{"compound": "triclinic Y2Sc2Ag7Hg", "space_group": "P1", "method": "DFT (PBEsol)", "mean distance from Hg to its 10 nearest neighbours [Å]": 2.971}